When cubic thallium bismuth ditelluride (TlBiTe2) [Fd-3m] is calculated with r²SCAN+rVV10, the net magnetic moment is 0.00 μB/formula unit.

We ran HISS on orthorhombic ErCoSi2 [Cmcm] (remark: other calculations of this phase find no net moment) and found that its net magnetic moment is 3.10 μB/formula unit.

We ran r2SCAN on C40 vanadium disilicide (remark: the magnetic order is undecided) and found that its net magnetic moment is 0.19 μB/formula unit.

When orthorhombic potassium metaarsenite (KAsO2) [Pbcm] is calculated with PBE, the net magnetic moment is 0.00 μB/formula unit.